## NaZn2AlSe4 (Fmm2)
N12 results
cell volume: 774.3 Å³
number of formula units Z: 4

## TaNbC2 (Cm)
DFT-PBEsol results
cell volume: 263.5 Å³
number of atoms in the cell: 24

## YCoNi<sub>4</sub> (P-6m2)
DFT-r2SCAN results
cell volume (Z = 1): 80.10 Å³

## V<sub>3</sub>Fe<sub>5</sub> (Cmmm)
DFT-r2SCAN results
cell volume: 197.1 Å³
number of formula units Z: 2

## TiV<sub>2</sub>Fe (Immm)
r2SCAN+rVV10 results
cell volume (8 atoms): 103.1 Å³

## Y2LuSc3Pd6 (Immm)
PET-OMAD-S (machine-learned potential) results
cell volume: 454.3 Å³
number of formula units Z: 2
volume per atom: 18.93 Å³

## RbH<sub>2</sub>OF (Pnma)
DFT-PBEsol results
cell volume: 276.3 Å³
number of atoms in the cell: 20

## Sr2NbTiO6 (P4/mmm)
DFT-PBEsol results
cell volume (Z = 1): 124.3 Å³

## CoNb2O6 (Pbcn)
B3LYP results
cell volume (36 atoms): 420.1 Å³

## Pt<sub>2</sub>GaB (Amm2)
DFT-PBE results
cell volume: 107.6 Å³
number of atoms in the cell: 8

## SrReN<sub>3</sub> (C2/c)
r2SCAN+rVV10 results
cell volume: 662.4 Å³
number of formula units Z: 8
volume per atom: 16.56 Å³

## Cd3Be3SSe5 (Cm)
DFT-r2SCAN results
cell volume: 530.5 Å³
number of atoms in the cell: 24